Calculated properties

1. C20H28N4NiO14 (space group P-1), (1-10) surface, ending in H over H2N (out of CH4ON), 2 C (out of C4H), C2H (out of C4H), CH2O (out of CH4ON), HO and N, from the bulk band edges: DFT-HSE06 surface EA 1.65 eV
2. Na2Sr2NpO6 (space group C2/m): r2SCAN+U distance to the convex hull 86 meV atom⁻¹, ρ 4.91 g/cc
3. O0.6667Ge0.3333 glass, zirconium dopant on a germanium site: DFT-HSE06 (remark: this method missed its lab check; a learned potential made the glass) site-to-site standard deviation of the vertical transition level (+1 → 0) relative to the valence band maximum 0.47 eV
4. NaPb2RhO6 (space group R3): DFT-r2SCAN DOS at EF 0.23 per eV per atom
5. BaCa2PSb (space group P4mm): SCAN V/N 38.3 Å^3/atom
6. CoNi4Pd3 (space group Cmmm): DFT-r2SCAN ρ 10.27 g/cc, mean NN distance 2.548 Å, unit cell dimension a 7.141 Å, unit-cell parameter b 7.492 Å, unit cell dimension c 3.705 Å, ⟨dNN⟩ (Pd site, 12-fold coordination) 2.606 Å
7. Imma Zn2SnO4(100) [spinel (110)] with a P6/mmm HfB2(10-11) overlayer: r2SCAN+rVV10 with HSE06 band edges (remark: this method failed a lab check: a barrier's change between two metals on one substrate) electron Schottky barrier 0.75 eV, hole Schottky barrier 2.07 eV
8. Mn4Co3Ni (space group I4/mmm), (100) surface, 6.0 Å film: HSE12 (remark: doubtful) spin polarisation near the Fermi level -7.97 %
9. BaAuIn3 (space group I4mm), +2% biaxial strain in the (110) plane: DFT-HSE06 lowest optical phonon frequency at Γ (imaginary shown as negative) 47.34 cm-1
10. In31NbSe32 (space group R3m): r2SCAN+rVV10 (remark: the magnetic order is undecided) maximum local magnetic moment 1.26 Bohr magnetons, saturation magnetization 0.01 T, energy gain of the FM state over the most stable alternative spin configuration 0.0 meV per magnetic atom
11. SrBi2Ta2O9 (space group I4/mmm): r2SCAN shifted to the HSE06 gap direct absorption onset at α = 1 μm⁻¹ 4.27 eV, computed excess of the optical onset over the energy gap 0.68 eV, direct absorption onset at α = 10 μm⁻¹ 4.96 eV, direct absorption coefficient at 589 nm 0.00 per μm, ideal PCE at 0.5 μm absorber thickness (direct transitions only) 0.0 %
12. Ir3Al (space group I4/mcm), at 15 gigapascals: MS-PBEl density of electronic states g(E) within roughly 0.2 eV on either side of the Fermi level 0.689 states/eV per atom
13. La2HfO5 (space group Pnma), electrons: HSE06 with spin–orbit coupling thermoelectric power at 300 K and a carrier density of 1e+18 cm⁻³ -410 uV/K, thermoelectric power at 300 K and a carrier density of 1e+19 cm⁻³ -218 uV/K, thermoelectric power at 300 K and a carrier density of 1e+20 cm⁻³ -73 uV/K
14. Cs2ZrO3 (space group Cmcm), free carriers (electrons): HSE06 with spin–orbit coupling peak thermoelectric power factor per relaxation time at 300 K 8.2 ×10¹⁰ W/(m K² s), peak thermoelectric power factor per relaxation time at 600 K 23 ×10¹⁰ W/(m K² s), peak thermoelectric power factor per relaxation time at 900 K 35 ×10¹⁰ W/(m K² s)
15. Rb3Sc2AlSb3H3 (space group R3): DFT-r2SCAN lowest optical phonon frequency at Γ (imaginary shown as negative) 40.29 cm-1, orientationally averaged electronic relative permittivity εr,∞ 5.775, directionally averaged long-wavelength refractive index 2.403
16. double perovskite Ca2ScSbO6, vacant oxygen site, Wyckoff site 4e at 0.36, 0.21, 0.05, growth conditions giving the lowest defect formation energy: r2SCAN with HSE06 band edges (remark: further charges may be stable) defect formation energy at the valence band maximum (q = +2) -3.72 eV, defect formation energy at the valence band maximum (q = +1) -0.93 eV, defect formation energy at the valence band maximum (q = 0) 1.93 eV
17. Cu2HgGeTe3S (space group Cm): r2SCAN with spin–orbit coupling (remark: The undoped crystal's own electrons and holes change the coefficient by 10 μV/K or more up to 10²⁰ per cm³ at 300 K, up to 10²⁰ at 600 K and up to 10²⁰ at 900 K, and the second set's often at heavier doping and lower temperature too. Those values, of which some even have their sign reversed, hang on the overlap, and on giving electrons and holes the same relaxation time. r2SCAN can close a real gap. HSE06 gives these bands a gap of 0.27 eV) intrinsic Seebeck coefficient along the direction of highest electrical conductivity at 300 K 40 uV/K, intrinsic Seebeck coefficient along the direction of highest electrical conductivity at 600 K 28 uV/K, intrinsic Seebeck coefficient along the direction of highest electrical conductivity at 900 K 7 uV/K, intrinsic thermopower along the second most conductive direction at 300 K -15 uV/K, intrinsic thermopower along the second most conductive direction at 600 K -31 uV/K, intrinsic thermopower along the second most conductive direction at 900 K -41 uV/K
18. LuAu3Al7 (space group R-3c): DFT-r2SCAN aluminum 3p occupation number per atom 2.3, EF-referenced center of mass of the occupied Al 3p partial DOS -3.93 eV
19. Ta4MoTe10 (space group R3m): r2SCAN+rVV10 density of electronic states g(E) within roughly 0.4 eV on either side of the Fermi level 0.550 states/eV per atom
20. WCo5Ga4 (space group P4/mmm): DFT-r2SCAN W-site Vzz 14.0 ×10²¹ V/m², quadrupole asymmetry parameter for tungsten 0.00
21. Pd5Sn (space group C2/m), -1.5% biaxial strain in the (010) plane: DFT-r2SCAN lowest optical phonon frequency at Γ (imaginary shown as negative) 95.23 cm-1
22. Fe2GaCl8 (space group Cm): r2SCAN+U+rVV10 VBM-referenced center of mass of the occupied Cl 3p partial DOS -2.82 eV
23. AgCrHfS4 (space group Imma), at 300 K: DFT-r2SCAN median mean free path of heat-carrying phonons 41 nm, median vg of heat-carrying phonons 2.2 km/s, median lifetime of the phonons responsible for heat conduction 21 ps
24. CaFeSn2O6 (space group P42/nmc): r2SCAN+U average electron effective mass 0.31 mₑ
25. Mg5Se4S (space group Immm), hydrogen at an interstitial site: r2SCAN with HSE06 band edges unpaired electron count at charge +1 0.00, unpaired electron count at charge 0 1, unpaired electron count at charge -1 0.00
26. Ca5InSi2 (space group Fmmm), neutral nitrogen at an interstitial site, vs. pure elements, 32 atoms/cell: DFT-r2SCAN formation enthalpy -1.29 eV
27. ScSnTe (space group P4/nmm), biaxially strained by -0.5% in the (001) plane: DFT (LDA) density of electronic states g(E) within roughly 0.2 eV on either side of the Fermi level 0.481 states/eV per atom, strain-induced change in total energy 0.648 meV atom⁻¹, average in-plane stress (tensile positive) -0.912 GPa
28. W2SnS4Se2 (space group P3m1): rVV10 enthalpy of formation -0.48 eV/atom
29. Y2MgSe3 (space group I4/mmm): DFT-r2SCAN CIELAB lightness L* 68, CIELAB a* (+ red, − green) 0.00, CIE b* 39, chroma (C*ab) 39
30. TlMn3(BO3)4 (space group C2): r2SCAN+U shifted to the HSE06 gap computed excess of the optical onset over the energy gap 0.42 eV, direct absorption onset at α = 10 μm⁻¹ 2.89 eV, direct absorption coefficient at 589 nm 0.00 per μm, ideal PCE at 0.5 μm absorber thickness (direct transitions only) 11.8 %
31. RuNi3Ge2 (space group Pmc21): PET-OMat-S (machine-learned potential) V/N 12.6 Å^3/atom
32. BaZn2(BO3)2 (space group P212121), hole-type charge carriers: HSE06 with spin–orbit coupling (remark: The holes are so heavy that they may hop rather than move in bands, which the calculation assumes) thermoelectric power at 600 K and a carrier density of 1e+18 cm⁻³ 846 uV/K, thermoelectric power at 600 K and a carrier density of 1e+19 cm⁻³ 648 uV/K, thermoelectric power at 600 K and a carrier density of 1e+20 cm⁻³ 449 uV/K, thermoelectric power at 600 K and a carrier density of 1e+21 cm⁻³ 248 uV/K